Computed values

With PBEsol, harmonic, we obtain for AsBaRb in P6₃/mmc (element: Ba) a ratio of upper to lower edge frequency of the lowest phonon band gap (PBEsol, 1 if no gap) of 1, a ZPE (PBEsol) of 15.2 meV atom⁻¹, a harmonic lattice entropy at 298 K from PBEsol phonons of 151.2 J/(mol K), a harmonic lattice specific heat at 298 K computed with the PBEsol functional of 73.8 J/(mol K), a Ba-projected mean phonon frequency from PBEsol of 76 cm⁻¹ and a PBEsol rms displacement of Ba along one axis at 298 K of 0.137 Å.